SrMgCr(PO$_4$)$_2$ [P$\bar{1}$] (at a temperature of 600 K) was studied in r2SCAN+U, where its lattice thermal conductivity within one 100 nm grain (a) equals 1.2 W/(m K), its lattice thermal conductivity within one 100 nm grain (b) equals 1.4 W/(m K) and its lattice thermal conductivity within one 100 nm grain (c) equals 1.1 W/(m K).
When MnS2 (Pa-3) is measured, the formation enthalpy is -53.5 kcal/mol (298 K). hauerite (manganese disulfide) was studied in BLYP, where its energy of formation equals -0.36 eV/atom.
Within r²SCAN, SrY$_2$In$_2$ [P4/mbm] is found to have a shear modulus of 27.8 GPa, a Young's modulus of 69.5 GPa, a Poisson ratio of 0.25, a density of 5.31 g/cm³, a hydrostatic bulk modulus of 46.5 GPa and a universal anisotropy index of 0.74.
Within r2SCAN + spin-orbit coupling, ScMnCo$_4$ [F$\bar{4}$3m] is found to have an orbital moments (spins along a, Sc) of -0.009 μB, an orbital moments (spins along a, Mn) of 0.010 μB and an orbital moments (spins along a, Co) of 0.082 μB.
BaCaZnTe3 [Cmcm] (+6.75% shear strain between [001] and [100]) was studied in mBJ, where its calculated smallest direct gap equals 2.153 eV.
TiV$_5$Fe$_6$ [Cmmm] was studied in r²SCAN, where its states at the Fermi level per eV per atom of its element (Ti 3d) equals 0.52, its states at the Fermi level per eV per atom of its element (V 3d) equals 0.78 and its states at the Fermi level per eV per atom of its element (Fe 3d) equals 0.46.
BaAgSF [P4/nmm] was studied in r²SCAN, where its static permittivity equals 15.9.
FeRh$_4$IrPt$_2$ [P2/m] was studied in r²SCAN, where its largest spin moment within a sphere equals 3.32 μB.
Cu$_9$SbAs$_2$S$_{12}$ [I$\bar{4}$2m] was studied in r²SCAN, where its shear modulus equals 33.6 GPa, its Young's modulus equals 88.5 GPa, its Poisson ratio equals 0.32, its density equals 4.59 g/cm³, its hydrostatic bulk modulus equals 80.1 GPa and its universal anisotropy index equals 0.83.
Within r²SCAN, TiMnAlGa [I4/mmm] (remark: doubtful) is found to have a bulk modulus of 106 GPa.
Within r²SCAN, La$_4$In$_3$Ge [Pmm2] is found to have a net moment of 0.00 μB/atom.
NaPb$_2$IO$_6$ [Fm$\bar{3}$m] was studied in r²SCAN, where its net moment equals 0.00 μB/atom.
Sc$_3$Au$_9$Zn$_2$ [Immm] was studied in r²SCAN, where its mean Bader basin volume (Sc) equals 10.7 Å³, its mean Bader basin volume (Au) equals 22.3 Å³ and its mean Bader basin volume (Zn) equals 12.0 Å³.
Within PET-OMat-S (machine-learned potential), CoIr$_2$In$_3$ [P$\bar{3}$m1] is found to have a bulk modulus of 152 GPa.
TlCoVCl$_6$ [C2] was studied in r2SCAN+U+rVV10, where its volume equals 26.3 Å³/atom.
Within Eliashberg theory (on r2SCAN's linear response, with PBEsol's spin-orbit correction), AuSn$_5$As$_4$ [I4/mmm] is found to have a Sommerfeld coefficient γ in r2SCAN, with any correction for spin-orbit coupling of 16.58 mJ/(mol K²), a superconducting temperature by anisotropic Eliashberg theory in r2SCAN, with any correction for spin-orbit coupling of 5.6 K, an electron-phonon coupling λ of 0.83, a superconducting temperature by isotropic Eliashberg theory of 5.1 K, a spread of the superconducting gap over the Fermi surface in r2SCAN, with any correction for spin-orbit coupling of 54 % and a London penetration depth without defects in r2SCAN, with any correction for spin-orbit coupling of 39 nm.